[DFT-r2SCAN] Na1 Nd2 O6 Ru1 [No. 14], calculated at 300 K: cubic forces at classical thermal displacements percent of harmonic = 16, four phonon percent of heat carrying phonons scattering = 8, tunnelling percent of conductivity = 11
[DFT-r2SCAN] B4 Cr1 Th1 [No. 55]: permittivity at 633 nm (ε1) = 9.3, permittivity at 633 nm (ε2) = 16
[r2SCAN+rVV10] La5 Pt1 Te4 [No. 139]: reflectance (450 nm) = 25 %, reflectance (550 nm) = 19 %, reflectance (633 nm) = 20 %, reflectance (650 nm) = 20 %
[DFT-r2SCAN] C5 Ge1 Sn2 [No. 156]: density = 6.075 g/cm³, mean distance to the nearest neighbour = 1.898 Å, lattice constant a = 3.289 Å, lattice constant c = 10.80 Å, mean distance from the C site to its 4 nearest neighbours = 1.991 Å
[vdW-DF-cx] C₇H₉N [No. 43] (remark: doubtful): hole mass (harmonic mean over directions) = 3.903 m_e
[DFT-r2SCAN] Cu2 Hg1 S2 Si1 Te2 [No. 5]: highest phonon frequency = 483 cm-1, highest longitudinal phonon frequency at gamma = 483 cm-1, mean phonon frequency = 171 cm-1, Debye temperature of the mean phonon frequency = 327 K, widest phonon gap = 71 cm-1, zero point energy = 31.7 meV/atom
[r2SCAN+U] Na4 O3 Zn1 [No. 9]: density = 2.91 g/cm³, energy above competing phases = 28 meV/atom
[DFT-PBEsol] ordered InP₀.₅Sb₀.₅ [No. 12]: density of states within about 0.4 eV of the Fermi level = 0.447 states/eV per atom, highest zone-centre vibration of the computed cell = 238.0 cm⁻¹